Simulation summary

Calculations on tetragonal CaSr8 (I4/mmm, No. 139) with PET-OMat-S (machine-learned potential) yield a cell volume V (Z = 2) of 960.2 Å³ and a volume per atom of 53.34 Å³.
Calculations on CsRbSn2O3 (R-3m) with HISS yield a cell volume V (hexagonal axes, Z = 3) of 518.1 Å³.
Calculations on tetragonal B2GeN4Zn (I-42m, No. 121) with PBEsol yield a unit cell volume (Z = 2) of 132.6 Å³.
With HISS, we obtain for monoclinic Cs3Fr2H6Rb (Cm, No. 8) a unit cell volume of 760.2 Å³, a number of atoms in the cell of 24 and a volume per atom of 31.67 Å³.
With SevenNet-0 (machine-learned potential), we obtain for LaCrO3 (R-3c) (remark: not the ground state) a unit cell volume (hexagonal axes) of 366.8 Å³, a number of atoms in the cell of 30 and a volume per atom of 12.23 Å³.
Calculations on trigonal MoN2Sc3Sn2 (P3m1, No. 156) with BEEF-vdW yield a volume of the unit cell (Z = 1) of 132.0 Å³.
With PBEsol, we obtain for SnSi (Cm) a unit-cell volume (20 atoms) of 532.5 Å³.
With PBEsol, we obtain for Zr2Si (I4/mcm) a volume of the conventional unit cell of 225.8 Å³ and a number of formula units Z of 4.
Calculations on tetragonal ordered PbS0.5Se0.5 (P4/mmm, No. 123) with MACE-MPA-0 (machine-learned potential) yield a cell volume V of 115.3 Å³ and a number of atoms in the cell of 4.
Calculations on orthorhombic B4Ca2Cu2Rh3 (Fmmm, No. 69) with PBEsol yield a volume of the conventional unit cell (44 atoms) of 572.7 Å³.
Calculations on cubic aluminium (Fm-3m, No. 225) with rSCAN yield a volume of the conventional unit cell of 63.45 Å³ and a number of atoms in the cell of 4.
Calculations on CaPtGe2 (Cmcm) with r2SCAN yield a unit-cell volume (Z = 8) of 629.8 Å³.
Calculations on orthorhombic AuBiOS (Cmme, No. 67) with r2SCAN+rVV10 yield a cell volume (Z = 4) of 290.1 Å³ and a volume per atom of 18.13 Å³.
Calculations on monoclinic Li2NiO4Tc (P2/c, No. 13) with r2SCAN+U yield a volume of the conventional unit cell of 147.4 Å³ and a number of atoms in the cell of 16.
Calculations on monoclinic Pb4S2Sn3Te5 (Cm, No. 8) with PBEsol yield a volume of the unit cell of 844.0 Å³, a number of atoms in the cell of 28 and a volume per atom of 30.14 Å³.
Calculations on cubic MnPbSc4 (F-43m, No. 216) with PBE yield a cell volume (96 atoms) of 2172 Å³ and a volume per atom of 22.63 Å³.